DFT results

* defect chalcopyrite ZnAl2Te4: PET-OMat-S (machine-learned potential) volume of the unit cell (14 atoms) 444.1 Å³
* trigonal cesium sodium titanium bromide (CsNaTiBr6) (#149): r2SCAN+rVV10 unit-cell volume 339.8 Å³, number of atoms in the cell 9
* tetragonal intermetallic SrMg2Rh2 (#127): PBEsol unit cell volume (Z = 2) 184.8 Å³
* rhombohedral tungsten telluride (WTe2) (#160): rev-vdW-DF2 unit cell volume (hexagonal axes, 9 atoms) 231.1 Å³, volume per atom 25.67 Å³
* MnBeSeTe (P3m1): MACE-MPA-0 (machine-learned potential) cell volume V (Z = 3) 289.1 Å³, volume per atom 24.09 Å³
* tetragonal intermetallic Ti8Ir (#139): PET-MAD-S 1.6 (machine-learned potential) volume of the unit cell (18 atoms) 298.5 Å³
* tetragonal intermetallic Ta5W (#123): r2SCAN conventional cell volume 105.8 Å³, number of formula units Z 1, volume per atom 17.63 Å³
* hexagonal intermetallic Ta4Co3 (#191): PET-OMat-S (machine-learned potential) cell volume 102.8 Å³, number of atoms in the cell 7
* trigonal O2 Te1 Zr2 (#164): r2SCAN unit cell volume (5 atoms) 83.05 Å³
* Cu2MgSiSe4 (Pmn21): HSEsol cell volume (16 atoms) 345.4 Å³
* Sc2SnSe5 (C2/m): r2SCAN+rVV10 unit cell volume (16 atoms) 407.5 Å³
* tetragonal intermetallic Ti3W2Ru (#123): PBEsol cell volume V (Z = 1) 90.17 Å³
* tetragonal strontium calcium niobium oxide (SrCaNb2O6) (#121): MACE-MPA-0 (machine-learned potential) volume of the conventional unit cell (20 atoms) 261.7 Å³
* orthorhombic lithium copper manganese oxide (LiCu3Mn5O12) (#24): HSE06 volume of the conventional unit cell (Z = 4) 835.8 Å³
* Ba3ZrPb2O9 (P-3m1): r2SCAN cell volume (Z = 1) 231.4 Å³
* Ti4WC4N (R-3m): r2SCAN volume of the conventional unit cell (hexagonal axes, 30 atoms) 300.6 Å³, volume per atom 10.02 Å³
* tetradymite-type Bi2Se2Te: HSE06+D3(BJ) unit-cell volume (hexagonal axes) 433.4 Å³, number of formula units Z 3
* NaBO2 (R-3c): revPBE+D3 unit cell volume (hexagonal axes, 72 atoms) 785.5 Å³
* D023 TiAl3 (#139): r2SCAN unit cell volume 248.8 Å³, number of formula units Z 4, volume per atom 15.55 Å³
* hexagonal cesium sodium arsenide (Cs2NaAs) (#194): r2SCAN unit cell volume (8 atoms) 325.3 Å³
* cubic nickel iridium phosphide (NiIrP) (#216): r2SCAN unit cell volume (12 atoms) 157.0 Å³
* ZrNb5C4 (P3m1): HSE06 unit cell volume 135.8 Å³, number of formula units Z 1
* monoclinic Cu1 Ni1 S2 Se2 (#10): PBE cell volume V (6 atoms) 106.9 Å³
* cubic Ca6 N1 S1 Sn2 (#225): r2SCAN+rVV10 volume of the unit cell 1037 Å³, number of atoms in the cell 40